DFT results

Formula & Space group & Method & Result \\
\hline
tetragonal La2DyAg & #139 & r2SCAN meta-GGA & volume of the conventional unit cell (16 atoms) 497.6 Å³ \\
monoclinic Gd4O4Se3 & #8 & r2SCAN meta-GGA & volume of the conventional unit cell (22 atoms) 412.7 Å³ \\